Simulation summary

Ca2ZrSnS6 (P21/c), +0.8% biaxial strain in the (001) plane
functional: r2SCAN
d_max from Zr to its first coordination shell: 2.582 Å
out-of-plane strain ε⊥ for the (001) orientation: -0.580 %